CN2O3Ti6 (space group C2/m) was studied in DFT (r2SCAN), where its mean Bader charge (Ti) equals 1.72 e, its mean Bader charge (C) equals -2.06 e, its mean Bader charge (O) equals -1.47 e and its mean Bader charge (N) equals -1.91 e.

Be vacancy in BeGeP2 (space group I-42d) (in the growth that favours it most) was studied in r2SCAN with HSE06 band edges (remark: further charges may be stable), where its formation energy with Fermi level at valence band top (charge +3) equals 2.11 eV, its formation energy with Fermi level at valence band top (charge +2) equals 1.69 eV, its formation energy with Fermi level at valence band top (charge +1) equals 1.88 eV, its formation energy with Fermi level at valence band top (charge 0) equals 2.48 eV, its formation energy with Fermi level at valence band top (charge -1) equals 2.94 eV and its formation energy with Fermi level at valence band top (charge -2) equals 3.89 eV.

Within r2SCAN+rVV10, ZrNbSe3Te (space group Pm) (-3% biaxial strain in the (001) plane) is found to have a lattice constant a of 6.178 Å, a lattice constant b of 3.559 Å, a lattice constant c of 12.95 Å, a density of 6.399 g/cm³, a mean distance to the nearest neighbour of 2.643 Å and a shortest distance from Te to its first shell of neighbours of 2.799 Å.

Within SG4, Au4Ba4BiSb3 (space group P-43m) is found to have a volume of 31 Å³ per atom.

KNiPaTe3 (space group P21/m) was studied in hybrid DFT (HSE06), where its calculated least direct gap equals 0.86 eV.

Within DFT (r2SCAN), Hf2PSn (space group P63/mmc) is found to have a field gradient Vzz (Hf) of -3.06 ×10²¹ V/m², a field gradient's asymmetry (Hf) of 0.00, a quadrupole coupling size (Hf) of 249 MHz, a highest NQR line (Hf) of 53.4 MHz, a field gradient Vzz (Sn) of -20.0 ×10²¹ V/m² and a field gradient's asymmetry (Sn) of 0.00.

WZr2Se3Te3 (space group Cm) (at 4 GPa) was studied in r2SCAN+rVV10, where its lattice constant a equals 18.88 Å, its lattice constant b equals 3.632 Å, its lattice constant c equals 6.242 Å, its density equals 7.655 g/cm³, its mean distance to the nearest neighbour equals 2.663 Å and its mean distance from the Zr site to its 6 nearest neighbours equals 2.732 Å.

Within hybrid DFT (HSE06), a substitutional Sb impurity at the Ge site in α-PbO2-type germanium(IV) oxide (space group Pbcn) is found to have a transition level above valence band (+1/0) of 3.96 eV and a transition level below conduction band (+1/0) of 0.02 eV.

Al2Ga3Zn3 (space group P-1) was studied in DFT (r2SCAN), where its colour CIELAB (L*) equals 94, its colour CIELAB (a*) equals 0.00, its colour CIELAB (b*) equals -1 and its colour CIELAB (C*) equals 1.

GaLiO6Si2 (space group C2/c) was studied in DFT (r2SCAN), where its formation energy equals -2.7 eV per atom.

Within DFT (LDA), Ba2CoGa (space group R3m) (+1% uniaxial strain along [11-20]) is found to have a volume of 32 Å³ per atom.

Within DFT (r2SCAN), Y3Au4Al4 (space group Immm) is found to have a formation energy of -0.8 eV per atom.